When InGaAl2Sb2As2 (Cm, No. 8) (uniaxial strain ∥ [010]: +3.6%) is calculated with DFT (PBEsol), the average volume per atom is 27 Å^3/atom.